| crystal | symmetry | functional | result |
|---|---|---|---|
| Mg<sub>4</sub>Cu<sub>4</sub>SnSb<sub>3</sub> | P-43m, no. 215 | PET-OMAD-S (machine-learned potential) | cell volume 232.7 Å³; number of formula units Z 1; volume per atom 19.39 Å³ |
| ZrGeSi<sub>4</sub>N<sub>8</sub> | Pm, no. 6 | PET-OMAD-S (machine-learned potential) | unit cell volume 165.2 Å³; number of atoms in the cell 14; volume per atom 11.80 Å³ |